DFT results

r²SCAN+rVV10 run on K-terminated KMgF3(001)–Cr(110) interface (remark: this method failed a lab check: a work of adhesion's change between two substrates) finished: work of separation W_sep = 0.37 J/m², adhesion work (no more than twice the surface energy of the metal) = 0.37 J/m², contact angle = 152 °
r²SCAN+rVV10 run on MgMoO4(110) covered by Nd2O2Se(0001) finished: work of separation W_sep = 0.968 J/m², shortest distance across the interface = 2.02 angstrom, interfacial dipole energy = -0.399 eV
r²SCAN+rVV10 run on LaRh2(111) covered by FePt(101) finished: work of separation W_sep = 3.16 J/m², shortest distance across the interface = 2.52 angstrom, contact potential Vc = 1.86 eV
r²SCAN+rVV10 run on BaMg2Sb2(0001) covered by Ti3Al(0001) (remark: this method failed a lab check: work of separation) finished: work of separation W_sep = 1.74 J/m²
r²SCAN+rVV10 run on LuMg(100) covered by Mo5Si3(110) finished: work of separation W_sep = 3.36 J/m², shortest distance across the interface = 2.67 angstrom, contact potential Vc = 1.63 eV
r²SCAN+rVV10 run on PbBr2(101) covered by Li3Sb(110), coincidence cell 2 finished: work of separation W_sep = 0.755 J/m², shortest distance across the interface = 2.49 angstrom, interfacial dipole energy = 0.318 eV
r²SCAN+rVV10 run on Cu(111) covered by Ag3Sn(001) finished: work of separation W_sep = 2.20 J/m², shortest distance across the interface = 2.46 angstrom, contact potential Vc = -0.503 eV
r²SCAN+rVV10 run on Ga2AsP(100) [zincblende (110)] covered by CoAl(110), coincidence cell 3 (remark: this method failed a lab check: work of separation) finished: work of separation W_sep = 2.09 J/m²
r²SCAN+rVV10 run on P-6m2 MoP(10-10) on I41/amd ThSiO4(110) (remark: this method failed a lab check: work of separation) finished: work of separation W_sep = 0.605 J/m²
r²SCAN+rVV10 run on monoclinic Ga2O3(100) covered by Cu2ZnGeTe4(001) finished: work of separation W_sep = 0.49 J/m², shortest distance across the interface = 1.97 angstrom, interfacial dipole energy = 0.48 eV
r²SCAN+rVV10 run on InP(111)B covered by SrF2(111), coincidence cell 2 finished: work of separation W_sep = 0.469 J/m², shortest distance across the interface = 2.38 angstrom, interfacial dipole energy = -1.01 eV
r²SCAN+rVV10 run on MoC(10−10)–Mo(110) interface finished: work of separation W_sep = 5.96 J/m², adhesion work (no more than twice the surface energy of the metal) = 5.96 J/m², contact angle = 40 °, interfacial spacing d = 1.56 angstrom
r²SCAN+rVV10 run on Pnma NiGe(101) on Cmcm BaPd(010) finished: work of separation W_sep = 1.59 J/m², shortest distance across the interface = 2.43 angstrom, contact potential Vc = 2.69 eV
r²SCAN+rVV10 run on P21/m HfTe3(10-1) on Cmc21 HfGeTe4(010) (remark: this method failed a lab check: work of separation) finished: work of separation W_sep = 0.33 J/m²
r²SCAN+rVV10 run on Al(001) on MgTiO3(10−14) (ilmenite structure) (remark: this method failed its lab check) finished: work of separation W_sep = 1.07 J/m², adhesion work (no more than twice the surface energy of the metal) = 1.07 J/m², contact angle = 96 °
r²SCAN+rVV10 run on Ni3S2(10-11) covered by Ni(100) finished: work of separation W_sep = 2.86 J/m², shortest distance across the interface = 2.16 angstrom, contact potential Vc = 0.26 eV
r²SCAN+rVV10 run on BiFeO3(11-20) covered by SrF2(110) finished: work of separation W_sep = 0.938 J/m², shortest distance across the interface = 2.31 angstrom, interfacial dipole energy = -1.18 eV
r²SCAN+rVV10 run on Ba2OTe(001) covered by PrOI(001) finished: work of separation W_sep = 0.219 J/m², shortest distance across the interface = 3.74 angstrom, interfacial dipole energy = -0.0999 eV
r²SCAN+rVV10 run on PtSe2(0001) covered by Na(111) finished: work of separation W_sep = 0.912 J/m², shortest distance across the interface = 2.89 angstrom, contact potential Vc = -2.35 eV
r²SCAN+rVV10 run on RhTe2 homobilayer (remark: this method failed a lab check: work of separation) finished: ideal work of separation = 0.820 J/m²
r²SCAN+rVV10 run on BaWO4(001)–Re(0001) interface (remark: this method failed a lab check: a work of adhesion's change between two substrates) finished: work of separation W_sep = 0.87 J/m², adhesion work (no more than twice the surface energy of the metal) = 0.87 J/m², contact angle = 137 °
r²SCAN+rVV10 run on PbTe(100) covered by Ba2ZnBi2(010) finished: work of separation W_sep = 0.61 J/m², shortest distance across the interface = 3.28 angstrom
r²SCAN+rVV10 run on MoB(112)–Ce(111) interface finished: work of separation W_sep = 3.50 J/m², adhesion work (no more than twice the surface energy of the metal) = 2.87 J/m², contact angle = 0 °, interfacial spacing d = 2.19 angstrom
r²SCAN+rVV10 run on Cu2CdGeS4(110) covered by Se(10-10) finished: work of separation W_sep = 0.27 J/m², shortest distance across the interface = 2.80 angstrom, interfacial dipole energy = -0.45 eV